DFT (PBEsol) gives BaSrTa2O6 (P4/mmm) (+2.4% shear strain between [001] and [110]) a resistivity at 300 K of 9 μΩ cm.

DFT (PBEsol) gives WMoRuPt (Pmmm) a resistivity at 300 K of 12 μΩ cm.

DFT (r2SCAN) gives HfCuPtPd (Pmmm) a resistivity at 300 K of 36 μΩ cm.

DFT (r2SCAN) predicts that CaPdSi (P2_1/c) has a resistivity at 300 K of 68 μΩ cm.

DFT (r2SCAN) predicts that BaCaCd2Ag2 (P-3m1) (on the lattice of BaCaAu2Ag2) has a resistivity at 300 K of 26 μΩ cm.

DFT (PBEsol) gives W3Ru5 (P-6m2) a resistivity at 300 K of 21 μΩ cm.

DFT (PBEsol) predicts that ordered Mo0.625W0.375 (Cmmm) has a resistivity at 300 K of 6 μΩ cm.

DFT (r2SCAN) gives Zr3Hf2AlC2 (P3m1) a resistivity at 300 K of 50 μΩ cm.